C9H10BF4NO2 [No. 2]
functional: r2SCAN+rVV10
unit cell volume (Z = 2): 501.1 Å³

M'-lutetium tantalate [No. 13]
functional: PBEsol
unit cell volume: 141.6 Å³
number of atoms in the cell: 12

Ge2SeS [No. 11]
functional: r2SCAN+rVV10
unit cell volume: 178.9 Å³
number of formula units Z: 2

Tb16FeP15 [No. 229]
functional: r2SCAN
unit cell volume (64 atoms): 1485 Å³

zinc-blende boron phosphide [No. 216]
functional: PET-MAD-S 1.6 (machine-learned potential)
unit cell volume: 93.61 Å³
number of formula units Z: 4

GeIrO3 [No. 2]
functional: r2SCAN
unit cell volume: 832.0 Å³
number of formula units Z: 16
volume per atom: 10.40 Å³

Ga2AlBN4 [No. 156]
functional: PBEsol
unit cell volume (8 atoms): 78.28 Å³

CsRbTe3 [Cmc21]
functional: r2SCAN
unit cell volume: 891.1 Å³
number of atoms in the cell: 20

Co2VGa [No. 225]
functional: revPBE+D3
unit cell volume (16 atoms): 182.4 Å³
volume per atom: 11.40 Å³

aluminum cesium sulfate [No. 147]
functional: r2SCAN
unit cell volume (Z = 1): 175.6 Å³

Mo3Co3Ge2P [No. 189]
functional: PBE
unit cell volume: 118.0 Å³
number of formula units Z: 1

fluorine [No. 139]
functional: r2SCAN+rVV10
remark: doubtful
unit cell volume (2 atoms): 20.43 Å³

Tl2Cr2TaSe6 [No. 12]
functional: r2SCAN+rVV10
unit cell volume (22 atoms): 550.2 Å³

MnFe2Ge [No. 216]
functional: PET-OMat-S (machine-learned potential)
unit cell volume (Z = 4): 188.3 Å³
volume per atom: 11.77 Å³

beta-manganese monosulfide
functional: HSE06
unit cell volume: 177.1 Å³
number of formula units Z: 4
volume per atom: 22.14 Å³

MgNb3O6 [No. 189]
functional: r2SCAN
unit cell volume: 120.3 Å³
number of atoms in the cell: 10

Ba3La2Y2O9 [No. 146]
functional: MACE-MPA-0 (machine-learned potential)
unit cell volume (hexagonal axes): 905.2 Å³
number of formula units Z: 3

Li4Ru6Ga2Al5 [No. 139]
functional: r2SCAN
unit cell volume (Z = 2): 500.8 Å³
volume per atom: 14.73 Å³

δ-TaN [Fm-3m]
functional: CHGNet 0.3.0 (machine-learned potential)
unit cell volume (8 atoms): 86.75 Å³
volume per atom: 10.84 Å³

SiGa [No. 119]
functional: LDA
unit cell volume (4 atoms): 65.01 Å³

Sr2CoPdO4 [P4/mmm]
functional: r2SCAN+U
unit cell volume (Z = 1): 138.6 Å³
volume per atom: 17.32 Å³

Ti3NbIn2N2 [No. 156]
functional: r2SCAN
unit cell volume (Z = 1): 116.6 Å³
volume per atom: 14.58 Å³

Co6Ga2Al [C2/m]
functional: r2SCAN
unit cell volume (Z = 2): 212.7 Å³

samarium tantalum oxynitride [No. 62]
functional: r2SCAN+rVV10
unit cell volume (Z = 4): 251.0 Å³

ScIn3GaN5 [No. 160]
functional: r2SCAN+rVV10
unit cell volume (hexagonal axes): 432.2 Å³
number of formula units Z: 3

RuRh [No. 164]
functional: PBEsol
unit cell volume (Z = 2): 53.98 Å³

Nb2MoRu4Ag [No. 123]
functional: AM05
unit cell volume: 120.2 Å³
number of formula units Z: 1

Tm2MnSi3 [P63/mmc]
functional: PBE
unit cell volume: 437.5 Å³
number of formula units Z: 4

TaRu3 [No. 221]
functional: PBEsol
unit cell volume: 57.28 Å³
number of formula units Z: 1
volume per atom: 14.32 Å³

δ-yttrium dihydride [No. 225]
functional: r2SCANh
unit cell volume: 140.4 Å³
number of formula units Z: 4
volume per atom: 11.70 Å³

Cu2HPO4 [P1]
functional: PBEsol
unit cell volume (8 atoms): 93.52 Å³
volume per atom: 11.69 Å³

CuIn4AuSn4 [No. 5]
functional: PBEsol
unit cell volume (20 atoms): 471.8 Å³